First-principles data

compound; space group; theory; total spin moment [μB per formula unit]
SrAgVTe3; P2_1/m; DFT (r2SCAN); 2.03
NaMgFeF6; P-31c; r²SCAN+U; 0.00